With MACE-MPA-0 (machine-learned potential), we obtain for Zr8Pt2CuNi in I4/mmm a cell volume V of 470.6 Å³ and a number of atoms in the cell of 24.
With GGA-PBE, we obtain for Ga4 In1 Sb5 in R3m a unit cell volume (hexagonal axes) of 939.0 Å³ and a number of formula units Z of 3.
Calculations on D024 TiNi3 with PET-OMATPES (a learned potential that was trained on r2SCAN), at its own relaxed structure and not DFT's yield a conventional cell volume of 182.2 Å³ and a number of atoms in the cell of 16.
With r²SCAN, we obtain for Hg1 Li2 O2 in I4/mmm a unit cell volume (Z = 2) of 115.5 Å³.
With GGA-PBEsol, we obtain for Cd4 Mg1 O6 Zn1 in Cm a cell volume (Z = 2) of 350.8 Å³ and a volume per atom of 14.62 Å³.
Calculations on Cr2 Mn1 in P-3m1 with MEAM (force field) yield a volume of the unit cell (3 atoms) of 36.51 Å³.
Calculations on Ge1 Hf1 O6 Sr2 in Fm-3m with r²SCAN yield a volume of the unit cell (Z = 4) of 492.7 Å³ and a volume per atom of 12.32 Å³.
Calculations on Ag2 Ge1 Mg1 S4 in P-42m with r2SCAN0 yield a volume of the conventional unit cell (Z = 1) of 177.8 Å³.